First-principles data

When trigonal C1 Si6 Sn1 (P3m1, #156) (at 5 GPa) is calculated with PBEsol, the lowest zone-center optical phonon frequency (negative if imaginary) is 32.71 1/cm.

We ran r²SCAN on monoclinic Al3 In1 N2 P2 (Cm, #8) (on the lattice of InAl3N2As2) and found that its lowest zone-center optical phonon frequency (negative if imaginary) is 72.09 1/cm.

We ran HSE06 on monoclinic Ag1 Ga1 Mg1 Te3 (Cm, #8) and found that its lowest zone-center optical phonon frequency (negative if imaginary) is 35.19 1/cm.

We ran PBEsol+U on trigonal F6 Li1 Ru1 (P312, #149) and found that its lowest zone-center optical phonon frequency (negative if imaginary) is 109.7 1/cm.

When ZnSn2 (Fm-3m) is calculated with HSE06, the lowest zone-center optical phonon frequency (negative if imaginary) is 55.19 1/cm.

When orthorhombic Ag5 Pt1 (Cmmm, #65) is calculated with EAM (force field), the lowest zone-center optical phonon frequency (negative if imaginary) is 86.75 1/cm.

We ran HSE06 on monoclinic As1 Ga1 In1 Sb1 (P21/m, #11) and found that its lowest zone-center optical phonon frequency (negative if imaginary) is 19.34 1/cm.

In the lab, unstrained KNbO3 (orthorhombic, Amm2) shows a thermal conductivity of 4 W/(m K). When rhombohedral KNbO3 (+1% biaxial strain in the (10-10) plane) is calculated with PBEsol, the lowest zone-center optical phonon frequency (negative if imaginary) is 101.0 1/cm, the average κL at 300 K is 7.712 W/m-K, the κph(300 K) perpendicular to the c axis is 7.804 W/m-K, the c-axis lattice thermal conductivity at 300 K is 7.526 W/m-K and the direction-averaged lattice contribution to the thermal conductivity at 300 K with every element isotopically pure is 7.749 W/m-K.

We ran HSE06+D3(BJ) on trigonal Ga2 In2 S3 Se1 (P3m1, #156) (at 3 GPa) and found that its lowest zone-center optical phonon frequency (negative if imaginary) is 32.30 1/cm.

We ran PBEsol on delafossite CuGaO2 (R-3m, #166) (+0.8% uniaxial strain along [0001]) and found that its lowest zone-center optical phonon frequency (negative if imaginary) is 130.5 1/cm, its average ε∞ is 5.967, its mean long-wavelength refractive index is 2.443 and its ne − no is -0.286.

We ran HSE06 on tetragonal As1 In2 N1 (P4/mmm, #123) (at 6 GPa) and found that its lowest zone-center optical phonon frequency (negative if imaginary) is -177.6 1/cm.

When trigonal Au2 Cr1 O2 (P-3m1, #164) (+0.5% biaxial strain in the (0001) plane) is calculated with PBEsol, the lowest zone-center optical phonon frequency (negative if imaginary) is 26.07 1/cm.